{"compound": "In4Sb3P", "space_group": "Pmm2, no. 25", "method": "HSE06", "magnetic moment per formula unit [μB]": 0.00}
{"compound": "Zr5Sb3N", "space_group": "P63/mcm, no. 193", "method": "r2SCAN", "total magnetic moment [μB per formula unit]": 0.00}
{"compound": "Hf2Ge", "space_group": "I4/mcm, no. 140", "method": "r2SCAN", "magnetic moment [μB/formula unit]": 0.00}
{"compound": "Cu2ZnSnO4", "space_group": "C2/m, no. 12", "method": "r2SCAN+rVV10", "total spin moment [μB per formula unit]": 0.00}
{"compound": "FeRu3Pt8", "space_group": "C2/m, no. 12", "method": "AM05", "remark": "not the ground state; doubtful", "total spin moment [μB/formula unit]": 4.13}
{"compound": "Y12Ru6In", "space_group": "Im-3, no. 204", "method": "r2SCAN", "total magnetic moment [μB per formula unit]": 1.86}
{"compound": "TiSi2O6", "space_group": "C2/c, no. 15", "method": "r2SCANh", "total spin moment [μB per formula unit]": 0.00}
{"compound": "NaBaNb2O5N", "space_group": "Cm, no. 8", "method": "r2SCAN", "magnetic moment per formula unit [μB]": 0.00}
{"compound": "Sc3CoNi2", "space_group": "P4/mmm, no. 123", "method": "BLYP", "total spin moment per formula unit [μB]": 0.42}
{"compound": "Pb2OS", "space_group": "C2/m, no. 12", "method": "r2SCAN+rVV10", "magnetic moment per formula unit [μB]": 0.00}
{"compound": "wolframite-type FeWO4", "method": "r2SCAN+rVV10", "remark": "in its own antiferromagnetic order", "magnetic moment per formula unit [μB]": 0.00}
{"compound": "NbV3O8", "space_group": "Cm, no. 8", "method": "r2SCAN", "remark": "other calculations of this phase find no net moment", "magnetic moment [μB/formula unit]": 4.00}
{"compound": "CuCdGe3As5", "space_group": "Cc, no. 9", "method": "r2SCAN+rVV10", "magnetic moment [μB per formula unit]": 0.00}
{"compound": "PtSbPS4", "space_group": "P21/m, no. 11", "method": "r2SCAN+rVV10", "magnetic moment [μB per formula unit]": 0.00}
{"compound": "Y2NbRu3", "space_group": "P63/mmc, no. 194", "method": "r2SCAN", "total spin moment per formula unit [μB]": 0.00}
{"compound": "MoAs2O7", "space_group": "P21/c", "method": "r2SCAN+U+rVV10", "net magnetic moment [μB per formula unit]": 0.00}
{"compound": "Fe2CoNi3B6", "space_group": "Amm2, no. 38", "method": "revTPSS", "remark": "another spin order may be lower", "total magnetic moment [μB per formula unit]": 2.83}
{"compound": "MgZn3S4", "space_group": "I-42m, no. 121", "method": "r2SCAN+rVV10", "magnetic moment [μB/formula unit]": 0.00}
{"compound": "MgHgSeS", "space_group": "R3m, no. 160", "method": "r2SCAN+rVV10", "total magnetic moment [μB per formula unit]": 0.00}
{"compound": "LiNiPtO4", "space_group": "Pmc21, no. 26", "method": "r2SCAN", "remark": "another spin order may be lower", "net moment per formula unit [μB]": 1.83}
{"compound": "ZrFe3", "space_group": "P63/mmc, no. 194", "method": "r2SCAN", "total magnetic moment [μB per formula unit]": 6.03}
{"compound": "C12H8CoN8", "space_group": "P-1, no. 2", "method": "r2SCAN+rVV10", "magnetic moment [μB/formula unit]": 0.00}
{"compound": "MnCuAl2", "space_group": "I4/mmm, no. 139", "method": "r2SCAN", "magnetic moment [μB per formula unit]": 0.00}
{"compound": "Na7Sr8Mn8TlH48", "space_group": "Imm2, no. 44", "method": "r2SCAN", "total spin moment [μB per formula unit]": 12.00}
{"compound": "Cu3Au-type MgPt3", "method": "PBEsol", "total magnetic moment [μB/formula unit]": 0.00}
{"compound": "AuCu3-type UAl3", "method": "B3LYP", "remark": "in its own antiferromagnetic order", "magnetic moment per formula unit [μB]": 0.00}
{"compound": "Ba2CuSe", "space_group": "P3m1, no. 156", "method": "r2SCAN", "total spin moment per formula unit [μB]": 0.00}
{"compound": "BeAl2O4", "space_group": "Fd-3m, no. 227", "method": "r2SCAN+rVV10", "magnetic moment [μB/formula unit]": 0.00}
{"compound": "Ca2NH", "space_group": "Fd-3m, no. 227", "method": "r2SCAN", "net magnetic moment [μB per formula unit]": 0.00}
{"compound": "As2O3", "space_group": "Pnn2", "method": "r2SCAN", "magnetic moment per formula unit [μB]": 0.00}
{"compound": "InAlSn", "space_group": "Pmma, no. 51", "method": "r2SCAN", "total magnetic moment [μB per formula unit]": 0.00}
{"compound": "EuWO4", "space_group": "I41/a, no. 88", "method": "HSE06", "total spin moment [μB per formula unit]": 7.00}